Compound & Symmetry & System & Theory & Result \\
\hline
orthorhombic RbY(TeO3)2 & Pnma & - & r2SCAN+rVV10 & calculated minimum direct energy gap 3.30 eV \\
monoclinic LiC2S2 & C2/m & - & evGW0@r2SCAN & calculated band gap 2.32 eV \\
KTl2GaCl6 & P-3m1 & - & r2SCAN+rVV10 & electron DOS effective mass 0.83 mₑ; effective conduction band density of states (300 K) 1.9e+19 cm⁻³; energy separation to the next conduction band 1.29 eV; mh* 2.1 mₑ; m*_DOS,h 7.1 mₑ; effective density of states in the valence band at 300 K 4.8e+20 cm⁻³ \\
(110) tetragonal Cs3MgH5 surface & I4/mcm & terminated by a half-occupied layer of Cs2H2, with Cs beneath, from the bulk band edges & HSE06 & VBM depth below vacuum 3.75 eV \\